Calculated properties

Crystal & Space group & Theory & Result \\
\hline
Ti₅Sb₃Se & #193 & r²SCAN & electrons per atom (filled shells, Ti 3d) 3.1; band centre from the Fermi level (filled shells, Ti 3d) -1.96 eV; electrons per atom (filled shells, Sb 5s) 1.5; band centre from the Fermi level (filled shells, Sb 5s) -10.66 eV; electrons per atom (filled shells, Sb 5p) 3.7; band centre from the Fermi level (filled shells, Sb 5p) -4.05 eV \\
Hg₂GeSiP₄ & #82 & r²SCAN & electrons per atom (filled shells, P 3p) 4.0; band centre from the valence band top (filled shells, P 3p) -3.35 eV \\